First-principles data

We ran HSE on Rb2PoCl6 (I4/m) and found that its cell volume is 606.0 Å³ and its number of formula units Z is 2.
When Nb2SeO6 (P2) is calculated with r2SCAN+rVV10, the cell volume is 992.2 Å³ and the number of atoms in the cell is 72.
When Sc2B3N5 (P2_1, no. 4) is calculated with r²SCAN, the unit cell volume is 196.2 Å³, the number of formula units Z is 2 and the volume per atom is 9.810 Å³.
When CaLuF5 (C2/c) is calculated with r²SCAN, the unit cell volume (Z = 4) is 475.2 Å³ and the volume per atom is 16.97 Å³.
We ran GGA-PBE on InAl5N6 (R32, no. 155) and found that its conventional cell volume (hexagonal axes, 36 atoms) is 391.5 Å³.
When Ag5LiF6 (P-3m1, no. 164) is calculated with PET-MAD-S 1.6 (machine-learned potential), the conventional cell volume is 157.6 Å³ and the number of atoms in the cell is 12.
When CoPtAl2 (P4/mmm) is calculated with SevenNet-0 (machine-learned potential), the unit-cell volume (4 atoms) is 52.49 Å³ and the volume per atom is 13.12 Å³.
When Rh3P3I5Br (P31m, no. 157) is calculated with LDA, the unit cell volume (Z = 1) is 287.9 Å³.
When NiCoO2 (R-3m, no. 166) is calculated with PET-OMat-S (machine-learned potential), the unit-cell volume (hexagonal axes) is 120.5 Å³ and the number of formula units Z is 3.
We ran r²SCAN on LaPd2In (P6_3/mmc, no. 194) and found that its volume of the conventional unit cell (8 atoms) is 176.9 Å³.
We ran r²SCAN on LuH3 (Fm-3m) and found that its volume of the unit cell is 123.8 Å³ and its number of formula units Z is 4.
When BaPdLiGa (R3m) is calculated with r²SCAN, the cell volume (hexagonal axes, 12 atoms) is 295.1 Å³.
When In4Ga3P5Bi2 (R3m) is calculated with r²SCAN, the unit cell volume (hexagonal axes) is 914.6 Å³, the number of atoms in the cell is 42 and the volume per atom is 21.78 Å³.
We ran PET-OMAD-S (machine-learned potential) on InGaAlAs3 (Fdd2, no. 43) and found that its unit cell volume is 2351 Å³ and its number of formula units Z is 16.
We ran PET-MAD-S 1.6 (machine-learned potential) on CsSnH2Br (Cm) and found that its volume of the conventional unit cell is 300.6 Å³, its number of formula units Z is 2 and its volume per atom is 30.06 Å³.
We ran r2SCAN+rVV10 on Ca3ZrO5 (C2/m, no. 12) and found that its unit cell volume is 1063 Å³ and its number of atoms in the cell is 72.
We ran vdW-DF3-opt1 on MgLiCuZn (F-43m, no. 216) and found that its cell volume V is 234.3 Å³ and its number of formula units Z is 4.
When Sc2InGaN4 (R-3m, no. 166) is calculated with GGA-PBEsol, the cell volume (hexagonal axes) is 266.3 Å³, the number of atoms in the cell is 24 and the volume per atom is 11.10 Å³.
We ran r²SCAN on BaSrZnWO6 (F-43m, no. 216) and found that its unit-cell volume (40 atoms) is 520.0 Å³ and its volume per atom is 13.00 Å³.
When CaFe4O8 (R-3m) is calculated with PET-OMat-S (machine-learned potential), the unit-cell volume (hexagonal axes, 39 atoms) is 471.8 Å³ and the volume per atom is 12.10 Å³.
When zinc-blende Si0.5Ge0.5 (F-43m, no. 216) is calculated with GGA-PBE, the unit cell volume (8 atoms) is 175.6 Å³.
We ran GGA-PBE on CsI (cesium iodide) (I4/mmm, no. 139) and found that its cell volume V (36 atoms) is 3378 Å³.
We ran PET-OMat-S (machine-learned potential) on MgZnO2 (R3m, no. 160) and found that its unit-cell volume (hexagonal axes) is 147.8 Å³ and its number of formula units Z is 3.
When B2 BePd (Pm-3m, no. 221) is calculated with GGA-PBEsol, the unit-cell volume is 21.91 Å³ and the number of formula units Z is 1.